- In2Zn5S8 [I-4m2, No. 119]: DFT (r2SCAN) (remark: signs depend on the cell's orientation) ions' part of the Pockels coefficient (r13) -1.34 pm/V, ions' part of the Pockels coefficient (r51) -0.88 pm/V
- half-Heusler NiScSb [F-43m, No. 216]: DFT (r2SCAN) (remark: signs depend on the cell's orientation) ions' part of the Pockels coefficient (r41) -0.74 pm/V
- Ca2Ba2SbAsO [I4mm, No. 107]: r²SCAN and r²SCAN+rVV10 (remark: signs depend on the cell's orientation) ions' part of the Pockels coefficient (r13) 3.28 pm/V, ions' part of the Pockels coefficient (r33) -0.67 pm/V, ions' part of the Pockels coefficient (r51) -0.26 pm/V
- Sn2PdRuNb2 [I-42d, No. 122]: DFT (r2SCAN) (remark: signs depend on the cell's orientation) ions' part of the Pockels coefficient (r63) 1.06 pm/V, ions' part of the Pockels coefficient (r41) 0.87 pm/V
- Pr4NS3Cl3 [P63mc, No. 186]: DFT (r2SCAN) (remark: signs depend on the cell's orientation) ions' part of the Pockels coefficient (r33) -2.71 pm/V, ions' part of the Pockels coefficient (r13) 0.36 pm/V, ions' part of the Pockels coefficient (r51) -0.15 pm/V
- KZn2(BO3)Cl2 [R32]: DFT (r2SCAN) (remark: signs depend on the cell's orientation) ions' part of the Pockels coefficient (r11) -0.09 pm/V, ions' part of the Pockels coefficient (r41) 0.14 pm/V
- ZnInPS [R3m]: DFT (r2SCAN) (remark: signs depend on the cell's orientation) ions' part of the Pockels coefficient (r33) 0.53 pm/V, ions' part of the Pockels coefficient (r22) 0.21 pm/V, ions' part of the Pockels coefficient (r51) 0.34 pm/V, ions' part of the Pockels coefficient (r13) 0.09 pm/V
- Sr2SiSe4 [Ama2, No. 40]: r²SCAN and r²SCAN+rVV10 (remark: signs depend on the cell's orientation) ions' part of the Pockels coefficient (r23) -0.10 pm/V, ions' part of the Pockels coefficient (r51) -0.21 pm/V, ions' part of the Pockels coefficient (r42) -0.04 pm/V, ions' part of the Pockels coefficient (r13) -0.05 pm/V, ions' part of the Pockels coefficient (r33) 0.73 pm/V
- ZnS [P3m1, No. 156]: DFT (r2SCAN) (remark: signs depend on the cell's orientation) ions' part of the Pockels coefficient (r33) -0.50 pm/V, ions' part of the Pockels coefficient (r13) 0.28 pm/V, ions' part of the Pockels coefficient (r51) 0.28 pm/V, ions' part of the Pockels coefficient (r22) 0.00 pm/V
- ScY3O6 [Cmc21, No. 36]: DFT (r2SCAN) (remark: signs depend on the cell's orientation) ions' part of the Pockels coefficient (r33) 3.47 pm/V, ions' part of the Pockels coefficient (r13) -1.97 pm/V, ions' part of the Pockels coefficient (r51) -0.46 pm/V, ions' part of the Pockels coefficient (r42) -0.48 pm/V, ions' part of the Pockels coefficient (r23) -0.43 pm/V
- TaCu2RbSe4 [Ama2, No. 40]: r²SCAN and r²SCAN+rVV10 (remark: signs depend on the cell's orientation) ions' part of the Pockels coefficient (r51) -0.15 pm/V, ions' part of the Pockels coefficient (r23) -0.08 pm/V, ions' part of the Pockels coefficient (r42) 0.08 pm/V, ions' part of the Pockels coefficient (r13) 0.33 pm/V, ions' part of the Pockels coefficient (r33) 0.25 pm/V
- AlGaMgTe3Se [P1, No. 1]: r²SCAN and r²SCAN+rVV10 (remark: signs depend on the cell's orientation) ions' part of the Pockels coefficient (r52) -0.68 pm/V, ions' part of the Pockels coefficient (r41) -0.62 pm/V, ions' part of the Pockels coefficient (r63) 0.04 pm/V, ions' part of the Pockels coefficient (r13) 0.36 pm/V, ions' part of the Pockels coefficient (r51) 0.36 pm/V, ions' part of the Pockels coefficient (r53) -0.21 pm/V
- CaSO4 [P6222, No. 180]: DFT (r2SCAN) (remark: signs depend on the cell's orientation) ions' part of the Pockels coefficient (r41) 0.14 pm/V
- BeO2H2 [P212121, No. 19]: DFT (r2SCAN) (remark: signs depend on the cell's orientation) ions' part of the Pockels coefficient (r63) 0.37 pm/V, ions' part of the Pockels coefficient (r41) 0.26 pm/V, ions' part of the Pockels coefficient (r52) 0.22 pm/V
- Al3YCaO7 [P21, No. 4]: DFT (r2SCAN) (remark: signs depend on the cell's orientation) ions' part of the Pockels coefficient (r63) -0.64 pm/V, ions' part of the Pockels coefficient (r32) -0.67 pm/V, ions' part of the Pockels coefficient (r52) -0.44 pm/V, ions' part of the Pockels coefficient (r22) -0.25 pm/V, ions' part of the Pockels coefficient (r41) -0.07 pm/V, ions' part of the Pockels coefficient (r43) 0.15 pm/V
- TiZn2ON2 [Cmc21, No. 36]: DFT (r2SCAN) (remark: signs depend on the cell's orientation) ions' part of the Pockels coefficient (r33) -1.66 pm/V, ions' part of the Pockels coefficient (r51) 0.67 pm/V, ions' part of the Pockels coefficient (r13) 0.48 pm/V, ions' part of the Pockels coefficient (r42) 0.82 pm/V, ions' part of the Pockels coefficient (r23) 0.28 pm/V
- Ca2BaSbAs [P4mm, No. 99]: r²SCAN and r²SCAN+rVV10 (remark: signs depend on the cell's orientation) ions' part of the Pockels coefficient (r51) -3.81 pm/V, ions' part of the Pockels coefficient (r13) -2.75 pm/V, ions' part of the Pockels coefficient (r33) 2.32 pm/V
- Cs3VO8C [Cm, No. 8]: DFT (r2SCAN) (remark: signs depend on the cell's orientation) ions' part of the Pockels coefficient (r51) -2.53 pm/V, ions' part of the Pockels coefficient (r13) -1.61 pm/V, ions' part of the Pockels coefficient (r33) -1.75 pm/V, ions' part of the Pockels coefficient (r31) -0.89 pm/V, ions' part of the Pockels coefficient (r62) 0.78 pm/V, ions' part of the Pockels coefficient (r11) -0.66 pm/V
- La4Ba3O9 [R3, No. 146]: DFT (r2SCAN) (remark: signs depend on the cell's orientation) ions' part of the Pockels coefficient (r11) 2.91 pm/V, ions' part of the Pockels coefficient (r33) -2.53 pm/V, ions' part of the Pockels coefficient (r22) 1.28 pm/V, ions' part of the Pockels coefficient (r13) -0.86 pm/V, ions' part of the Pockels coefficient (r51) -0.42 pm/V, ions' part of the Pockels coefficient (r41) 0.10 pm/V
- Ga2AuCuO4 [P-6m2, No. 187]: DFT (r2SCAN) (remark: signs depend on the cell's orientation) ions' part of the Pockels coefficient (r22) -0.01 pm/V
- Mg4P6ON12 [I-43m, No. 217]: DFT (r2SCAN) (remark: signs depend on the cell's orientation) ions' part of the Pockels coefficient (r41) -0.42 pm/V
- SiP2S6 [R3, No. 146]: r²SCAN and r²SCAN+rVV10 (remark: signs depend on the cell's orientation) ions' part of the Pockels coefficient (r22) 0.48 pm/V, ions' part of the Pockels coefficient (r33) 0.15 pm/V, ions' part of the Pockels coefficient (r41) 0.34 pm/V, ions' part of the Pockels coefficient (r51) -0.04 pm/V, ions' part of the Pockels coefficient (r13) -0.01 pm/V, ions' part of the Pockels coefficient (r11) 0.04 pm/V
- NH4BePO4 [Pna21, No. 33]: DFT (r2SCAN) (remark: signs depend on the cell's orientation) ions' part of the Pockels coefficient (r13) -0.77 pm/V, ions' part of the Pockels coefficient (r33) 0.57 pm/V, ions' part of the Pockels coefficient (r42) 0.47 pm/V, ions' part of the Pockels coefficient (r23) 0.42 pm/V, ions' part of the Pockels coefficient (r51) 0.00 pm/V